Computed values

* LaRu5 [P6/mmm, No. 191]: r²SCAN cell volume (6 atoms) 105.1 Å³, volume per atom 17.52 Å³
* CaLa2Zn6 [P6/mmm, No. 191]: r²SCAN cell volume (9 atoms) 202.1 Å³
* Pr4O4S3 [Amm2]: HSE06 unit cell volume 427.9 Å³, number of formula units Z 2
* Rb2HgNiCl6 [R-3m, No. 166]: r²SCAN+rVV10 unit-cell volume (hexagonal axes, Z = 6) 1565 Å³
* MoSeTe [P3m1, No. 156]: PBE+D3(BJ) volume of the conventional unit cell 262.5 Å³, number of formula units Z 4
* WRh3 [I4/mmm]: MACE-MPA-0 (machine-learned potential) conventional cell volume (16 atoms) 233.0 Å³
* In3GaAs4 [R3m]: r²SCAN unit-cell volume (hexagonal axes) 649.9 Å³, number of atoms in the cell 24
* MgCuO2 [P4mm, No. 99]: rev-vdW-DF2 unit cell volume 40.61 Å³, number of atoms in the cell 4